Simulation summary

Calculations on Cu2NiO4 (I41/a) with r2SCAN+U yield a Curie–Weiss temperature of -40 K.
With r²SCAN, we obtain for tetragonal La4ZnAl3 (P4/mmm) a calculated E_gap of 0.00 eV.
With HSE, we obtain for Ge on Al's site next to S on N's site in wurtzite AlN (P63mc) a metastable (+/2+) double donor level above the valence band of 3.90 eV, a metastable (+/2+) double donor level below the conduction band of 1.69 eV, a metastable (0/+) donor level above the valence band of 3.86 eV and a metastable (0/+) donor level below the conduction band of 1.74 eV.
With r2SCAN+rVV10, we obtain for monoclinic Tl2Hg2PaI6 (C2/m) a mean atomic volume of 42.9 Å³ per atom.
With r2SCAN+rVV10 with HSE06 band edges, we obtain for delafossite PtCoO2(0001) on an orthorhombic Ta3N5(001) substrate (remark: this method failed a lab check: a barrier's change between two metals on one substrate) an n-SBH of 0.48 eV and a p-SBH of 1.75 eV.
With HSE06 with spin–orbit coupling, we obtain for electrons in monoclinic silver(I) telluride a Seebeck coefficient at 600 K and a carrier concentration of 1e+18 cm⁻³ of -20 uV/K and a Seebeck coefficient at 600 K and a carrier concentration of 1e+19 cm⁻³ of -55 uV/K.
Calculations on tetragonal ZnInN2 (I-42d) with r2SCAN+rVV10 yield a calculated E_gap of 0.00 eV.
Calculations on triclinic Lu3V7SbSiO24 (P1) with HSE yield a calculated E_gap of 2.67 eV.